NaIrSe2 (sodium iridium selenide) [R3m] / HLE17 / hole effective mass (harmonic mean over directions): 1.269 m_0
RbAuC2 (rubidium gold carbide) [P42/mmc] / rMGGAC (remark: doubtful) / hole effective mass (harmonic mean over directions): 0.774 m_0
Zn2AsBr [I-42d] / r2SCAN / hole effective mass (harmonic mean over directions): 0.729 m_0
PbSb2O6 [P-31m], -4.5% biaxial strain in the (0001) plane / r2SCAN / hole effective mass (harmonic mean over directions): 0.612 m_0 / strain energy E_s: 56.96 meV atom⁻¹ / mean in-plane stress σ_∥ (positive = tensile): -13.95 GPa
YSc2InN4 [I-4m2] / r2SCAN / hole effective mass (harmonic mean over directions): 0.422 m_0
Al4In2As5Sb [P3m1], +1% biaxial strain in the (0001) plane, other dimensions held / r2SCAN / hole effective mass (harmonic mean over directions): 0.258 m_0 / strain energy E_s: 2.484 meV atom⁻¹ / mean in-plane stress σ_∥ (positive = tensile): 1.532 GPa
Hf2RuPdP2 (hafnium ruthenium palladium phosphide) [P-4m2] / MS1 / hole effective mass (harmonic mean over directions): 0.601 m_0
hexagonal Gd2O3 [P-3m1], +1.6% biaxial strain in the (11-20) plane / r2SCAN / hole effective mass (harmonic mean over directions): 1.024 m_0 / maximum spin magnetic moment on a single atom: 6.751 μ_B
KBa2BiO (potassium barium bismuth oxide) [P4/mmm] / BLYP+D3 / hole effective mass (harmonic mean over directions): 0.145 m_0
CaIn2Se4 [P-42m] / mTASK (remark: doubtful) / hole effective mass (harmonic mean over directions): 1.772 m_0
CdPbSe2 (cadmium lead selenide) [Pmc21] / r2SCAN / hole effective mass (harmonic mean over directions): 0.608 m_0
Cd2ZnWO6 (cadmium zinc tungsten oxide) [P21/c], +3% shear strain between [001] and [010] / r2SCAN (remark: doubtful) / hole effective mass (harmonic mean over directions): 0.739 m_0
MgCdSeTe [R3m] / r2SCAN / hole effective mass (harmonic mean over directions): 0.316 m_0
Cd2MgSSe2 [Cm] / TASK / hole effective mass (harmonic mean over directions): 0.541 m_0
BaSn2Te3 (barium tin telluride) [C2/c] / r2SCAN (remark: doubtful) / hole effective mass (harmonic mean over directions): 0.712 m_0
CaSc2SnO6 [R3] / LDA / hole effective mass (harmonic mean over directions): 2.813 m_0
SnHfO3 (tin hafnium oxide) [R3m] / mBEEF / hole effective mass (harmonic mean over directions): 1.027 m_0
SnBaSeTe [Pmm2] / LDA / hole effective mass (harmonic mean over directions): 0.140 m_0
H4MnNBr3 [P63] / PBEsol (remark: not the ground state; doubtful) / hole effective mass (harmonic mean over directions): 1.932 m_0
Ba3Ga2O6 [I4/mmm] / r2SCAN / hole effective mass (harmonic mean over directions): 1.204 m_0
CdAl2O4 (cadmium aluminum oxide) [Imma], +4.5% biaxial strain in the (001) plane, other dimensions held / r2SCAN / hole effective mass (harmonic mean over directions): 1.151 m_0 / strain energy E_s: 48.90 meV atom⁻¹ / mean in-plane stress σ_∥ (positive = tensile): 14.78 GPa
Sc2YAlO6 [R-3] / MS2 (remark: doubtful) / hole effective mass (harmonic mean over directions): 1.424 m_0
HgB2GeO6 [R-3], -1.5% biaxial strain in the (11-20) plane / r2SCAN / hole effective mass (harmonic mean over directions): 1.719 m_0 / strain energy E_s: 4.287 meV atom⁻¹ / mean in-plane stress σ_∥ (positive = tensile): -4.333 GPa
AgNaH2S2 [Pm] / SCAN / hole effective mass (harmonic mean over directions): 0.958 m_0
NaBiPb2O6 (sodium bismuth lead oxide) [P4mm] / mBJ (remark: doubtful) / hole effective mass (harmonic mean over directions): 1.855 m_0
MgSiN2 [Cm] / TPSS (remark: doubtful) / hole effective mass (harmonic mean over directions): 1.290 m_0